DFT results

Formula	Symmetry	Method	Result
tetragonal silver copper indium telluride AgCuIn2Te4	I-42m	r2SCAN+SOC	valence spin splitting 0.00 meV; valence spin splitting coefficient α 0.61 eV Å; conduction spin splitting 0.00 meV; conduction spin splitting coefficient α 0.32 eV Å
triclinic C6H16Cl4N2O4Pd	P-1	r2SCAN+SOC	valence spin splitting 0.00 meV; valence spin splitting coefficient α 0.00 eV Å; conduction spin splitting 0.00 meV; conduction spin splitting coefficient α 0.00 eV Å
hexagonal potassium silver selenide KAgSe	P63/mmc	r2SCAN+SOC	valence spin splitting 0.00 meV; valence spin splitting coefficient α 0.00 eV Å; conduction spin splitting 0.00 meV; conduction spin splitting coefficient α 0.00 eV Å
K5Mo4O14F	C2/c	r2SCAN+SOC	valence spin splitting 0.00 meV; valence spin splitting coefficient α 0.00 eV Å; conduction spin splitting 0.00 meV; conduction spin splitting coefficient α 0.00 eV Å
monoclinic C10H13BrN2O4	P21	r2SCAN+SOC	valence spin splitting 9 meV; valence spin splitting coefficient α 0.14 eV Å; conduction spin splitting 0.00 meV
orthorhombic As2BaBiNa3Sr2	Amm2	r2SCAN+SOC	valence spin splitting 0.00 meV; valence spin splitting coefficient α 0.06 eV Å; conduction spin splitting 0.00 meV
monoclinic rubidium thallium arsenide Rb2TlAs	P21/m	r2SCAN+SOC	valence spin splitting 0.00 meV; valence spin splitting coefficient α 0.00 eV Å; conduction spin splitting 0.00 meV; conduction spin splitting coefficient α 0.00 eV Å
triclinic C14H20BClFeOSn	P-1	r2SCAN+SOC	valence spin splitting 0.00 meV; valence spin splitting coefficient α 0.00 eV Å; conduction spin splitting 0.00 meV; conduction spin splitting coefficient α 0.00 eV Å
orthorhombic As2Ba2Na3PSr	Amm2	r2SCAN+SOC	valence spin splitting 0.00 meV; valence spin splitting coefficient α 0.09 eV Å; conduction spin splitting 0.00 meV
triclinic ruthenium molybdenum telluride RuMo2Te4	P1	r2SCAN+SOC	valence spin splitting 140 meV; valence spin splitting coefficient α 0.90 eV Å; conduction spin splitting 20 meV; conduction spin splitting coefficient α 0.26 eV Å
orthorhombic lithium strontium protactinium sulfide LiSr2PaS5	Cmc21	r2SCAN+SOC	valence spin splitting 0.00 meV; valence spin splitting coefficient α 0.06 eV Å; conduction spin splitting 3 meV
RbKS	Pnma	r2SCAN+SOC	valence spin splitting 0.00 meV; valence spin splitting coefficient α 0.00 eV Å; conduction spin splitting 0.00 meV; conduction spin splitting coefficient α 0.00 eV Å
monoclinic hafnium cobalt iridium antimonide Hf2CoIrSb2	Pm	r2SCAN+SOC	valence spin splitting 0.00 meV; valence spin splitting coefficient α 0.07 eV Å; conduction spin splitting 12 meV; conduction spin splitting coefficient α 0.14 eV Å
monoclinic C10H8Cl2O3	Cc	r2SCAN+SOC	valence spin splitting 0.00 meV; conduction spin splitting 0.00 meV
tetragonal indium aluminum phosphide In2AlP3	I-4m2	r2SCAN+SOC	valence spin splitting 0.00 meV; conduction spin splitting 0.00 meV
rhombohedral BaHgO8Se2	R-3	r2SCAN+SOC	valence spin splitting 0.00 meV; valence spin splitting coefficient α 0.00 eV Å; conduction spin splitting 0.00 meV; conduction spin splitting coefficient α 0.00 eV Å
olivine-type Al2MgS4	-	r2SCAN+SOC	valence spin splitting 0.00 meV; valence spin splitting coefficient α 0.00 eV Å; conduction spin splitting 0.00 meV; conduction spin splitting coefficient α 0.00 eV Å
orthorhombic intermetallic K4Cd2PbSn	Amm2	r2SCAN+SOC	valence spin splitting 10 meV; valence spin splitting coefficient α 0.33 eV Å; conduction spin splitting 7 meV
monoclinic BBaNaSe3	C2/m	r2SCAN+SOC	valence spin splitting 0.00 meV; valence spin splitting coefficient α 0.00 eV Å; conduction spin splitting 0.00 meV; conduction spin splitting coefficient α 0.00 eV Å
triclinic sodium yttrium copper fluoride Na2YCuF8	P-1	r2SCAN+SOC	valence spin splitting 0.00 meV; valence spin splitting coefficient α 0.00 eV Å; conduction spin splitting 0.00 meV; conduction spin splitting coefficient α 0.00 eV Å
monoclinic CO3Sr	C2/m	r2SCAN+SOC	valence spin splitting 0.00 meV; valence spin splitting coefficient α 0.00 eV Å; conduction spin splitting 0.00 meV; conduction spin splitting coefficient α 0.00 eV Å
rhombohedral AlB2LaO6	R-3	r2SCAN+SOC	valence spin splitting 0.00 meV; valence spin splitting coefficient α 0.00 eV Å; conduction spin splitting 0.00 meV; conduction spin splitting coefficient α 0.00 eV Å
WSF4	Pca21	r2SCAN+SOC	valence spin splitting 12 meV; valence spin splitting coefficient α 0.06 eV Å; conduction spin splitting 29 meV
KLiSnAs2	C2/m	r2SCAN+SOC	valence spin splitting 0.00 meV; valence spin splitting coefficient α 0.00 eV Å; conduction spin splitting 0.00 meV; conduction spin splitting coefficient α 0.00 eV Å